Calculated properties

GGA-PBEsol predicts that HfGe3O8 (Cc, no. 9) has a unit cell volume of 481.2 Å³ and a number of formula units Z of 4.

PET-OMAD-S (machine-learned potential) predicts that YLaAl2Si2 (P-3m1, no. 164) has a unit cell volume of 126.0 Å³ and a number of atoms in the cell of 6.

r2SCAN+rVV10 predicts that Hg2OCl (P-1, no. 2) has a unit cell volume (Z = 2) of 187.8 Å³.

r2SCAN+D3(BJ) predicts that VNO2F6 (Cmmm, no. 65) (remark: doubtful) has a unit cell volume (20 atoms) of 245.8 Å³.

r²SCAN gives ZrB8 (I4/mmm, no. 139) a unit cell volume of 531.4 Å³ and a number of atoms in the cell of 54.

r²SCAN predicts that RbNa2CuO2 (Pnnm, no. 58) has a unit cell volume of 213.0 Å³ and a number of atoms in the cell of 12.

SevenNet-l3i5 (machine-learned potential) predicts that Mn3Pt (Pm-3m, no. 221) has a unit cell volume (4 atoms) of 49.50 Å³ and a volume per atom of 12.38 Å³.

r2SCAN+SOC predicts that W3Cu2 (I4/mmm, no. 139) has a unit cell volume of 142.9 Å³ and a number of atoms in the cell of 10.

r²SCAN gives Zr3NbBi (C2/m) a unit cell volume (20 atoms) of 457.6 Å³.

r2SCAN+D3(BJ) predicts that WMo3SSe7 (Pm, no. 6) has a unit cell volume of 242.3 Å³, a number of formula units Z of 1 and a volume per atom of 20.19 Å³.

GGA-PBEsol predicts that fcc aluminium has a unit cell volume of 64.71 Å³ and a number of atoms in the cell of 4.

GGA-PBEsol gives CoCu7In4 (P-3m1, no. 164) a unit cell volume of 170.2 Å³ and a number of formula units Z of 1.